Computed values

Formula  Space group  Case  Method  Remark  Substitution energy [eV]
Ru$_{2}$Al$_{3}$  No. 139  Ti substitutional on Ru, 1 in every 10 substituted  r²SCAN  -  1.1
WMoCu2Al8  P312  In substituting for Al (next to 6 Al, 3 Cu and 3 W), 1 in 24  HSE  -  1.0
RbPt2Se3  R-3m  Br substituting for Se, 1 in 12  HSE  doubtful: it includes the strain energy of another functional's geometry  1.0
Nb$_{2}$Cr$_{3}$Fe  No. 166  Sc substitutional on Nb, 1 in every 8 substituted  SOGGA  doubtful: it includes the strain energy of another functional's geometry  0.2
ZnPbTi$_{4}$N$_{2}$  No. 187  In substitutional on Ti (site 2 of 2), 1 in every 16 substituted  HSE  doubtful: it includes the strain energy of another functional's geometry  4.4
B2 NiAl  No. 221  Nb substitutional on Ni, 1 in every 16 substituted  vdW-DF-cx  doubtful: it includes the strain energy of another functional's geometry  2.3
CaMnIn$_{4}$Se$_{8}$  No. 160  Ga substitutional on In (6-fold site), 1 in every 8 substituted  rMS-RPBEl  doubtful: it includes the strain energy of another functional's geometry  0.4
TlGe$_{3}$SbTe$_{5}$  No. 8  Bi substitutional on Te (site 3 of 5), 1 in every 15 substituted  HSE  doubtful: it includes the strain energy of another functional's geometry  1.1
Ti$_{4}$CrGa$_{3}$  No. 139  vanadium substitutional on Ti, 1 in every 16 substituted  HSE  -  0.8
AuZn$_{4}$Ga  No. 123  Si substitutional on Ga, 1 in every 4 substituted  GGA-PBEsol  doubtful  0.5
NbNi$_{2}$Al$_{5}$  No. 12  Co substitutional on Ni, 1 in every 8 substituted  PET-OMat-S (machine-learned potential)  -  0.2
Hf6PtSe2  P31m  I substituting for Se, 1 in 12  GGA-PBEsol  -  2.2
CaZnIn  No. 62  Cd substitutional on In, 1 in every 8 substituted  r²SCAN  -  0.4
BeHg$_{3}$Zn$_{2}$Te$_{6}$  No. 8  Bi substitutional on Te (next to 1 Hg and 3 Zn), 1 in every 18 substituted  PET-OMat-S (machine-learned potential)  -  1.5
Ti$_{2}$Mo$_{3}$Si$_{4}$  No. 14  Al substitutional on Si (next to 4 Mo, 1 Si and 4 Ti), 1 in every 16 substituted  LDA  doubtful: it includes the strain energy of another functional's geometry  0.7
CuCd$_{6}$InO$_{8}$  No. 111  Na substitutional on Cd (site 3 of 3), 1 in every 12 substituted  PET-OMat-S (machine-learned potential)  -  -0.7